Calculated properties

Ti3SnO8 (P2) | r2SCAN+rVV10 | net magnetic moment per f.u. 0.00 μB
Cr18Si5O33(CH3)5(BO3) (P3, no. 143) | r2SCAN+U+rVV10 | net magnetic moment per f.u. 0.00 μB
F11 Mn1 Na1 Sn2 (C2/m, no. 12) | PBE+U (remark: another spin order may be lower) | net magnetic moment per f.u. 5.00 μB
Ba1 Ge2 Mn2 O8 (P-1, no. 2) | r2SCAN (remark: another spin order may be lower) | net magnetic moment per f.u. 8.00 μB
N1 Sc7 (P63/mmc, no. 194) | r2SCAN (remark: the magnetic order is undecided) | net magnetic moment per f.u. 3.16 μB
GaSiTe (R-3m) | r2SCAN+D4 | net magnetic moment per f.u. 0.00 μB
Ag1 Cu1 O10 Se4 (P-1, no. 2) | vdW-DF-C09 | net magnetic moment per f.u. 0.00 μB
WAl4 (Cm) | revPBE+D3 | net magnetic moment per f.u. 0.00 μB
Ba2Ca2Hf2O7(O2) (P21) | r2SCAN | net magnetic moment per f.u. 0.00 μB
Cr1 Cu3 Se1 Te3 (R3m, no. 160) | HISS (remark: another spin order may be lower) | net magnetic moment per f.u. 1.07 μB
LiGa2TaN4 (Pc) | r2SCAN | net magnetic moment per f.u. 0.00 μB
Co2 Pt1 Sc1 (P4/mmm, no. 123) | r2SCAN+SOC (remark: another spin order may be lower) | net magnetic moment per f.u. 2.78 μB
MgHf4S5 (P63/mmc) | r2SCAN | net magnetic moment per f.u. 0.00 μB
Bi5Nb3O15 (Pnc2) | HSE06+D3 | net magnetic moment per f.u. 0.00 μB
Cs3 Pb2 Rb1 Si2 (P-42c, no. 112) | HSE06 | net magnetic moment per f.u. 0.00 μB
Zr4SiC3 (Cmcm) | r2SCAN | net magnetic moment per f.u. 0.00 μB